Computed values

formula, space group, method, unit cell volume (5 atoms) [Å³]
trigonal Li2MnO2, "P-3m1, #164", SevenNet-l3i5 (machine-learned potential), 48.05